According to PBEsol, YSiS (space group P3m1) has a ρ of 4.06 g/cm3, an energy above the lowest-energy combination of other phases of 41 meV atom⁻¹ and a density of states at the Fermi level of 0.32 per eV per atom.
At the r2SCAN+rVV10 level, Ir₂Te (space group P6₃/mmc) shows a DOS within ~0.2 eV of E_F of 0.840 states/eV per atom.
At the r2SCAN level, Er₂SiO₄S (space group Cmce) (T = 600 K) shows a median heat-carrier MFP of 15 nm, a median v_g (heat carriers) of 2.7 km s⁻¹ and a median phonon lifetime (heat-carrying modes) of 4.9 ps.
At the PBEsol level, Mn12Si5 (space group R32) shows an E_f of -0.31 eV atom⁻¹.
According to r2SCAN, Ti2WAl (space group Fm-3m) has a 3d-projected local density of states at the Fermi level per eV per titanium atom of 1.03, a 5d-projected local density of states at the Fermi level per eV per tungsten atom of 0.36 and a 3p-projected local density of states at the Fermi level per eV per aluminum atom of 0.17.
According to HSE06, InAsO₂ (space group R3̄m) (using the InScO₂ cell parameters) has a calculated band-gap energy of 0.00 eV.
At the r2SCAN level, Sc₅CP₂ (space group Pbam) shows an imaginary part of the dielectric constant due to interband transitions at 3 eV of 12 and an imaginary part of the dielectric constant due to interband transitions at 5 eV of 8.4.
According to HSE06, Cs₂K₂CdP₂ (space group R3̄m) has an E_f of -0.36 eV atom⁻¹.
According to r2SCAN, AgAl7 (space group P-1) has a nearest-neighbour spacing d(Al–Al) of 2.78 Å and a shortest Ag–Al distance of 2.82 Å.
According to r2SCAN, the (100) facet of Ruddlesden-Popper Ba₂SnO₄ (6.2 Å thick layer) has a surface EA of 1.87 eV.
According to r2SCAN+rVV10, BaCa2MnSe4 (space group Cmcm) has an average electron effective mass of 0.70 m_0.
At the r2SCAN+rVV10+SOC level, ZnAsS3 (space group C2/m) shows an E_f of -0.38 eV atom⁻¹.
At the r2SCAN+rVV10 level, ordered Cd₀.₅Zn₀.₅Te (space group Cm) shows a calculated min. direct gap of 1.41 eV and a calculated band gap with SOC of 1.16 eV.
At the r2SCAN+D3(BJ) level, N2O (space group Pnma) (+3.38% shear strain between [001] and [100]) (remark: doubtful) shows a hole eff. mass (directional harmonic avg.) of 3.297 m_0.
At the r2SCAN level, Ho₄Ni₁₃C₄ (space group Cmmm) shows an unscreened intraband plasma energy of 2.13 eV, a lowest principal unscreened plasma frequency of 1.89 eV, a ħω of the lowest plasmon of 13.99 eV, a LSPR quality factor −ε′/ε″ (λ = 633 nm) of 0.05, an α_s (opaque sample) of 44 % and a daylight transmission at 10 nm thickness of 27 %.
According to r2SCAN, a dilute Mn solute in LaNi₂Al₃ (space group Cmcm) (remark: it replaces Al; with a chemical potential of -0.96 eV for the replaced atom) has a solution energy E_sol (elemental solute reference) of 0.04 eV.
At the r2SCAN level, Hf2BBi (space group P63/mmc) shows an imaginary part of the dielectric constant due to interband transitions at 0.5 eV of 28, an imaginary part of the dielectric constant due to interband transitions at 0.75 eV of 26, an imaginary part of the dielectric constant due to interband transitions at 1 eV of 24, an imaginary part of the dielectric constant due to interband transitions at 1.25 eV of 25, an imaginary part of the dielectric constant due to interband transitions at 1.5 eV of 28 and an imaginary part of the dielectric constant due to interband transitions at 2 eV of 23.
At the r2SCAN+rVV10 level, Rb₂ThBr₄F₂ (space group C2/m) shows an E above hull of 71 meV atom⁻¹, a cohesion energy of 4.38 eV atom⁻¹, a ρ of 4.58 g/cm3 and a ΔH_f (incl. SOC) of -2.633 eV atom⁻¹.
At the r2SCAN+U level, Bi₂MnSbO₈ (space group Cmmm) shows a highest spin moment in any atom-centred sphere of 3.56 μ_B.
At the r2SCAN level, LaCo₃SiB (space group P6/mmm) shows a highest spin moment in any atom-centred sphere of 0.31 μ_B.
At the r2SCAN level, NiCu2P (space group R3m) shows an unscreened intraband plasma energy of 5.25 eV, a lowest principal unscreened plasma frequency of 2.87 eV, a ħω of the lowest plasmon of 18.35 eV, an α_s (opaque sample) of 43 %, a daylight transmission at 10 nm thickness of 30 % and a hyperbolic window width of 0.00 eV.
According to r2SCAN, Rb₂Li₄BiSb (space group Pmm2) has an E_g (r2SCAN, no SOC) of 0.98 eV.
According to r2SCAN, SrMgF₄ (space group Cmc2₁) has an E above hull of 18 meV atom⁻¹, a cohesion energy of 5.19 eV atom⁻¹ and a ρ of 3.92 g/cm3. Experiment gives SrMgF4 (Cmcm) a density of 3.9 g/cm³ (X-ray density, X-ray powder diffraction).
According to r2SCAN+rVV10, KEuHgSb (space group F4̄3m) has an E above hull of 48 meV atom⁻¹, a cohesion energy of 2.46 eV atom⁻¹, a ρ of 6.87 g/cm3 and a ΔH_f (incl. SOC) of -0.743 eV atom⁻¹.